compound  symmetry  functional  remark  result
Li2CrMnO4  No. 15  PBE+U  -  volume of the conventional unit cell 298.9 Å³; number of atoms in the cell 32; volume per atom 9.340 Å³
RbYSSe  R3m  LDA  -  conventional cell volume (hexagonal axes, Z = 3) 324.2 Å³; volume per atom 27.02 Å³
PrCOB  No. 8  B3LYP  -  volume of the conventional unit cell (36 atoms) 474.1 Å³; volume per atom 13.17 Å³
Cd2HgS2Te  No. 156  LDA  -  unit cell volume (6 atoms) 160.6 Å³
L12 Co3Al  -  r2SCAN+rVV10  -  unit cell volume 45.68 Å³; number of atoms in the cell 4
carbon dioxide  No. 136  r2SCAN+D4  -  unit cell volume (6 atoms) 81.30 Å³; volume per atom 13.55 Å³
NaNbSe2  No. 187  r²SCAN  -  volume of the conventional unit cell 82.30 Å³; number of atoms in the cell 4
Bi2Ni2S5  No. 2  r2SCAN+rVV10  -  cell volume (36 atoms) 747.7 Å³; volume per atom 20.77 Å³
Tl2MnSiTe4  No. 121  HSE06  -  volume of the unit cell 513.8 Å³; number of formula units Z 2
Y2Sn3Sb  No. 141  r²SCAN  -  unit-cell volume (24 atoms) 640.8 Å³
Pb2CdS3  Amm2  SevenNet-0 (machine-learned potential)  -  cell volume V (Z = 4) 627.3 Å³; volume per atom 26.14 Å³
iron monoantimonide  No. 194  r²SCAN  doubtful  cell volume V 74.02 Å³; number of atoms in the cell 4
Ag3POSe3  No. 8  optB88-vdW  -  conventional cell volume (16 atoms) 370.7 Å³
Ca2MnPd7P3  No. 119  r²SCAN  -  unit cell volume (Z = 2) 437.6 Å³; volume per atom 16.83 Å³
ordered Sn0.25Si0.75  No. 12  PBE  -  unit cell volume 379.8 Å³; number of atoms in the cell 16
LiAlPtSn  No. 216  PBEsol  -  volume of the unit cell (16 atoms) 255.9 Å³